Computed values

r²SCAN+rVV10 predicts that trigonal BaSnP$_{2}$Se$_{8}$ in No. 147 (at 300 K) has a phonon thermal conductivity along the a axis of 0.53 W/(m K), a κ$_{lat}$ (b axis) of 0.53 W/(m K) and a lattice thermal conductivity along [001] of 0.42 W/(m K).
DFT (r2SCAN) gives orthorhombic K$_{2}$Ag$_{2}$GeS$_{4}$ in No. 70 (at 300 K) a phonon thermal conductivity along the a axis of 0.85 W/(m K), a κ$_{lat}$ (b axis) of 0.40 W/(m K) and a lattice thermal conductivity along [001] of 0.60 W/(m K).
r²SCAN+U gives La2CoAlO6 in R-3 (at 600 K) a phonon thermal conductivity along the a axis of 2.6 W/(m K), a κ$_{lat}$ (b axis) of 2.6 W/(m K) and a lattice thermal conductivity along [001] of 3.2 W/(m K).
DFT (r2SCAN) gives hexagonal BaGeTeO$_{6}$ in No. 188 (at 300 K) a phonon thermal conductivity along the a axis of 12 W/(m K), a κ$_{lat}$ (b axis) of 12 W/(m K) and a lattice thermal conductivity along [001] of 5.8 W/(m K).